Calculated properties

Ag8Sb3As (P4mm) was studied in SevenNet-l3i5 (machine-learned potential), where its cell volume equals 252.1 Å³, its number of formula units Z equals 1 and its volume per atom equals 21.01 Å³.